formula; space group; method; remark; result
ErSCl; Pmmn; r²SCAN+rVV10; -; mass-specific isochoric heat capacity at 298 K 0.297 kJ/(kg K)
Y2AgIn2; #12; DFT (r2SCAN); metallic, and in good metals electrons carry most of the heat; "bulk-to-shear modulus ratio 1.96; longitudinal sound velocity 4.14 km/s; transverse acoustic velocity 2.28 km/s; Debye velocity 2.54 km/s; TD 257 K; minimum phonon thermal conductivity 0.56 W/m·K"
RbBaGaF6; #163; DFT (r2SCAN); -; "average volume of rubidium atoms by Bader partitioning 26.5 Å³; average volume of barium atoms by Bader partitioning 27.0 Å³; average volume of gallium atoms by Bader partitioning 6.5 Å³; average volume of fluorine atoms by Bader partitioning 15.7 Å³"
MgCd2Br6; #12; DFT (r2SCAN); -; band gap Eg neglecting spin-orbit coupling (r2SCAN) 3.67 eV